Computed values

Formula, Symmetry, Theory, Energy offset between the first and second valence bands [eV]
BeO₄PbSi, No. 8, r2SCAN meta-GGA, 0.60
Al₂MgTe₄, No. 111, r2SCAN+rVV10, 0.00